At the r2SCAN+rVV10 level, K3Pd3As2 (potassium palladium arsenide) [R-3m] shows an unscreened plasma energy of the conduction electrons of 2.17 eV, a solar absorptivity of the opaque material of 62 %, a visible transmittance T_vis at a film thickness of 10 nm of 74 %, a width of the energy range where the principal components of Re ε differ in sign of 0.00 eV and a mean imaginary part of the interband dielectric function from 800 to 2500 nm of 15. At the r2SCAN level, Y2Ni4ZnAs3 (yttrium nickel zinc arsenide) [P-4m2] shows an unscreened plasma energy of the conduction electrons of 4.15 eV, a lowest of the three principal unscreened plasma energies of 3.68 eV, an energy of the lowest plasmon mode of 17.18 eV, a solar absorptivity of the opaque material of 47 %, a visible transmittance T_vis at a film thickness of 10 nm of 34 % and a width of the energy range where the principal components of Re ε differ in sign of 0.00 eV. At the r2SCAN level, the Pr-Cu-Cd compound PrCuCd [P-62m] shows an unscreened plasma energy of the conduction electrons of 3.66 eV, a lowest of the three principal unscreened plasma energies of 3.20 eV, an energy of the lowest plasmon mode of 11.62 eV, a −ε1/ε2 at 633 nm of 0.08, a solar absorptivity of the opaque material of 39 % and a visible transmittance T_vis at a film thickness of 10 nm of 25 %. According to r2SCAN, the Y-Hf-Al compound YHfAl [P4/nmm] has an unscreened plasma energy of the conduction electrons of 2.71 eV, a lowest of the three principal unscreened plasma energies of 2.31 eV, an energy of the lowest plasmon mode of 14.05 eV, a −ε1/ε2 at 633 nm of 0.44, a solar absorptivity of the opaque material of 43 % and a visible transmittance T_vis at a film thickness of 10 nm of 36 %. According to r2SCAN, the Zr-Pt-Cu compound Zr2PtCu [P21/m] has an unscreened plasma energy of the conduction electrons of 2.99 eV, a lowest of the three principal unscreened plasma energies of 2.73 eV, an energy of the lowest plasmon mode of 14.96 eV, a −ε1/ε2 at 633 nm of 0.26, a solar absorptivity of the opaque material of 43 % and a visible transmittance T_vis at a film thickness of 10 nm of 30 %. According to r2SCAN, the Y-Pd-In compound YPdIn6 [P4/mmm] has an unscreened plasma energy of the conduction electrons of 4.55 eV, a lowest of the three principal unscreened plasma energies of 4.15 eV, an energy of the lowest plasmon mode of 11.92 eV, a −ε1/ε2 at 633 nm of 0.22, a solar absorptivity of the opaque material of 32 % and a visible transmittance T_vis at a film thickness of 10 nm of 13 %. At the r2SCAN level, La2AuIn8 [P4/mmm] shows an unscreened plasma energy of the conduction electrons of 4.56 eV, a lowest of the three principal unscreened plasma energies of 3.55 eV, an energy of the lowest plasmon mode of 11.77 eV, a −ε1/ε2 at 633 nm of 0.66, a solar absorptivity of the opaque material of 29 % and a visible transmittance T_vis at a film thickness of 10 nm of 20 %. According to r2SCAN, CaLa2Ru [C2/m] has an unscreened plasma energy of the conduction electrons of 1.82 eV, a lowest of the three principal unscreened plasma energies of 1.66 eV, a solar absorptivity of the opaque material of 44 %, a visible transmittance T_vis at a film thickness of 10 nm of 25 % and a width of the energy range where the principal components of Re ε differ in sign of 0.00 eV. According to r2SCAN+rVV10, GeS [Amm2] has an unscreened plasma energy of the conduction electrons of 1.38 eV, a lowest of the three principal unscreened plasma energies of 1.27 eV, an interband transition threshold of 1.49 eV, a solar absorptivity of the opaque material of 62 %, a visible transmittance T_vis at a film thickness of 10 nm of 31 % and a width of the energy range where the principal components of Re ε differ in sign of 0.00 eV. At the r2SCAN+rVV10 level, RhTe5 (rhodium telluride) [Cmmm] shows an unscreened plasma energy of the conduction electrons of 5.33 eV, a lowest of the three principal unscreened plasma energies of 1.69 eV, an energy of the lowest plasmon mode of 5.60 eV, a −ε1/ε2 at 633 nm of 0.64, a solar absorptivity of the opaque material of 28 % and a visible transmittance T_vis at a film thickness of 10 nm of 22 %. According to r2SCAN, MoRhP (molybdenum rhodium phosphide) [P-62m] has an unscreened plasma energy of the conduction electrons of 2.09 eV, a lowest of the three principal unscreened plasma energies of 2.01 eV, an energy of the lowest plasmon mode of 23.58 eV, a −ε1/ε2 at 633 nm of 0.06, a solar absorptivity of the opaque material of 44 % and a visible transmittance T_vis at a film thickness of 10 nm of 22 %. According to r2SCAN, the Sr-Ga-Al compound SrGaAl [P-6m2] has an unscreened plasma energy of the conduction electrons of 3.76 eV, a lowest of the three principal unscreened plasma energies of 2.70 eV, an energy of the lowest plasmon mode of 11.56 eV, a −ε1/ε2 at 633 nm of 0.37, a solar absorptivity of the opaque material of 52 % and a visible transmittance T_vis at a film thickness of 10 nm of 52 %. According to r2SCAN, the Sc-Pd-Au compound Sc4Pd3Au2 [C2/m] has an unscreened plasma energy of the conduction electrons of 3.71 eV, a lowest of the three principal unscreened plasma energies of 3.52 eV, an energy of the lowest plasmon mode of 11.34 eV, a −ε1/ε2 at 633 nm of 0.23, a solar absorptivity of the opaque material of 44 % and a visible transmittance T_vis at a film thickness of 10 nm of 44 %. According to r2SCAN, ordered SnAs0.2P0.8 [Immm] has an unscreened plasma energy of the conduction electrons of 8.55 eV, a lowest of the three principal unscreened plasma energies of 8.46 eV, an energy of the lowest plasmon mode of 16.33 eV, a solar absorptivity of the opaque material of 28 %, a visible transmittance T_vis at a film thickness of 10 nm of 9 % and a width of the energy range where the principal components of Re ε differ in sign of 0.00 eV. According to r2SCAN, the La-Ni-Cu compound LaNi4Cu [P-6m2] has an unscreened plasma energy of the conduction electrons of 3.38 eV, a lowest of the three principal unscreened plasma energies of 3.09 eV, an energy of the lowest plasmon mode of 19.23 eV, a −ε1/ε2 at 633 nm of 0.33, a solar absorptivity of the opaque material of 37 % and a visible transmittance T_vis at a film thickness of 10 nm of 22 %. At the r2SCAN level, the Y-Co-Rh compound Y5CoRh4 [P4/mmm] shows an unscreened plasma energy of the conduction electrons of 3.63 eV, a lowest of the three principal unscreened plasma energies of 3.57 eV, an energy of the lowest plasmon mode of 10.48 eV, a −ε1/ε2 at 633 nm of 0.35, a solar absorptivity of the opaque material of 42 % and a visible transmittance T_vis at a film thickness of 10 nm of 41 %.